Computed values

Calculations on rhombohedral Li4Y3PuSe8 [R-3m] with DFT-r2SCAN yield a volume of 24 Å^3/atom. With DFT-r2SCAN, we obtain for orthorhombic Y3BS6 [Cmc21] a volume of 22 Å^3/atom.